* Mg4Ag3Au [Im-3m]: EAM (force field) cell volume V (16 atoms) 312.1 Å³
* V12FeSi3 [Pmmm]: DFT (r2SCAN) cell volume V 203.0 Å³, number of formula units Z 1, volume per atom 12.69 Å³
* orthorhombic HoBiS3 [Pnma, #62]: DFT (r2SCAN) cell volume V (20 atoms) 465.0 Å³, volume per atom 23.25 Å³
* cubic MgHfPd2 [Fm-3m, #225]: hybrid DFT (HSE06) cell volume V 273.4 Å³, number of formula units Z 4
* orthorhombic Cs2SrI4 [Pbca, #61]: DFT (r2SCAN) cell volume V 1584 Å³, number of atoms in the cell 28
* wurtz-stannite Cu2ZnSiS4: SevenNet-l3i5 (machine-learned potential) cell volume V (Z = 2) 293.4 Å³
* tetragonal Ba2Ga3Al4Si [P-4m2, #115]: DFT-PBEsol cell volume V (Z = 1) 218.2 Å³, volume per atom 21.82 Å³
* CsInTe2 [C2/c]: DFT-PBE cell volume V 2932 Å³, number of atoms in the cell 64
* rhombohedral CaNbO3 [R-3c, #167]: DFT (r2SCAN) cell volume V (hexagonal axes, 30 atoms) 371.7 Å³
* rhombohedral BaRhAu2 [R-3m, #166]: DFT (r2SCAN) cell volume V (hexagonal axes) 301.9 Å³, number of formula units Z 3
* trigonal GeSi3 [P-3m1, #164]: hybrid DFT (HSE06) cell volume V 165.8 Å³, number of formula units Z 2
* monoclinic Zr5N2 [C2/c, #15]: DFT (r2SCAN) cell volume V 485.5 Å³, number of atoms in the cell 28
* tetragonal Ag2GaSn [P4/mmm, #123]: DFT (r2SCAN) cell volume V 77.44 Å³, number of formula units Z 1, volume per atom 19.36 Å³
* NaAsSeTe [R3m]: PET-MAD-S 1.6 (machine-learned potential) cell volume V (hexagonal axes) 312.4 Å³, number of formula units Z 3
* trigonal LaBiAl2O6 [P-3m1, #164]: DFT-PBE cell volume V (Z = 1) 135.0 Å³, volume per atom 13.50 Å³
* cubic LaIn3 [Pm-3m, #221]: PW91 cell volume V 110.3 Å³, number of atoms in the cell 4
* orthorhombic KLaTi2O6 [Pmm2, #25]: DFT-PBE cell volume V (10 atoms) 123.4 Å³
* orthorhombic TiWN2 [Imm2, #44]: DFT (r2SCAN) cell volume V 78.32 Å³, number of formula units Z 2
* monoclinic Sr2(CN2)Cl2 [C2/m, #12]: r2SCAN+rVV10 cell volume V (Z = 2) 291.6 Å³
* In2Al2NSb3 [P3m1]: DFT (r2SCAN) cell volume V 216.8 Å³, number of formula units Z 1
* tetragonal Co2B [I4/mcm, #140]: SevenNet-l3i5 (machine-learned potential) cell volume V 104.5 Å³, number of formula units Z 4
* B1 LuS: PBE+D3 cell volume V 152.1 Å³, number of atoms in the cell 8
* orthorhombic WGeSi [Cmcm, #63]: PET-OMat-S (machine-learned potential) cell volume V (12 atoms) 174.3 Å³
* monoclinic Mn3FeB16 [P2/m, #10]: DFT (r2SCAN) cell volume V (20 atoms) 143.6 Å³
* SrH2 [P4/nmm]: DFT (r2SCAN) cell volume V 91.08 Å³, number of atoms in the cell 6
* tetragonal Ba2CaReS6 [I4/m, #87]: PET-OMat-S (machine-learned potential) cell volume V 505.4 Å³, number of formula units Z 2
* tetragonal Sr2ScCrAsO3 [P4/nmm, #129]: DFT (r2SCAN) cell volume V (16 atoms) 266.7 Å³
* AgCuGa2S2Te2 [C2]: SevenNet-l3i5 (machine-learned potential) cell volume V 399.7 Å³, number of atoms in the cell 16
* tetragonal RuCrIr6 [P4/mmm, #123]: DFT-PBEsol (remark: not the ground state) cell volume V (Z = 1) 109.5 Å³, volume per atom 13.68 Å³
* hexagonal Cs3As [P6_3cm, #185]: r2SCAN+rVV10 cell volume V (24 atoms) 1090 Å³
* hexagonal MgCuZn3 [P6_3/mmc, #194]: DFT (r2SCAN) cell volume V 169.4 Å³, number of atoms in the cell 10
* tetragonal ordered MgInBr2.5Cl0.5 [I4/mmm, #139]: GAM cell volume V 618.2 Å³, number of atoms in the cell 20